Crystal  Space group  Case  Theory  Result
tetragonal Bi3 Ni2 Pt1 Sc3  I-4m2  -  r²SCAN+rVV10  calculated density 9.58 g cm⁻³; energy above the lowest-energy combination of other phases 12 meV per atom; cohesion energy 4.84 eV/atom
RbI4  P21/c  no spin  r²SCAN+rVV10  calculated density 4.23 g cm⁻³; cohesion energy 1.99 eV/atom